NpNiLa2S5 (No. 36) was studied in r²SCAN, where its La 5d partial density of states at the Fermi level per eV per La atom equals 0.13, its La 4f partial density of states at the Fermi level per eV per La atom equals 0.051, its Ni 3d partial density of states at the Fermi level per eV per Ni atom equals 1.30, its Np 6d partial density of states at the Fermi level per eV per Np atom equals 0.37, its Np 5f partial density of states at the Fermi level per eV per Np atom equals 0.78 and its S 3p partial density of states at the Fermi level per eV per S atom equals 0.12.
Within r²SCAN, Rh4Mn3Si (No. 139) is found to have a Mn 3d partial density of states at the Fermi level per eV per Mn atom of 0.52, a Rh 4d partial density of states at the Fermi level per eV per Rh atom of 0.54 and a Si 3p partial density of states at the Fermi level per eV per Si atom of 0.10.
Cu2Pd3La2 (No. 63) was studied in r²SCAN, where its La 5d partial density of states at the Fermi level per eV per La atom equals 0.63, its La 4f partial density of states at the Fermi level per eV per La atom equals 0.066, its Pd 4d partial density of states at the Fermi level per eV per Pd atom equals 0.13 and its Cu 3d partial density of states at the Fermi level per eV per Cu atom equals 0.084.
Within r²SCAN, Ru3VY2 (No. 65) is found to have an Y 4d partial density of states at the Fermi level per eV per Y atom of 0.17, a V 3d partial density of states at the Fermi level per eV per V atom of 0.32 and a Ru 4d partial density of states at the Fermi level per eV per Ru atom of 0.28.